Calculated properties

Task: estimate the HSE06 result for PaGaBr$_{6}$ in C2/m.
Answer: calculated minimum direct band gap 2.41 eV, calculated energy gap including spin-orbit interaction 2.17 eV and calculated direct gap E$_{g}$,dir with spin-orbit coupling included 2.22 eV

Task: estimate the AM05 result for a Pt$_{3}$Ba$_{2}$(1 1 0) slab in Cmce (7.3 Å thin film).
Answer: electronic DOS in a window of about ±0.2 eV centered on the Fermi energy 0.496 states/eV per atom

Task: estimate the r2SCAN result for Ga$_{4}$Zn$_{4}$La$_{3}$ in Immm.
Answer: nearest-neighbour Zn–Ga distance 2.48 Å, nearest-neighbour La–Ga distance 3.27 Å and nearest-neighbour La–Zn distance 3.28 Å

Q: What does r²SCAN + spin-orbit coupling give for C15 Co$_{2}$Ta in Fd$\bar{3}$m?
A: The Ta orbital moment for magnetization along the a axis is -0.030 μ_B and the Co orbital moment for magnetization along the a axis is 0.099 μ_B.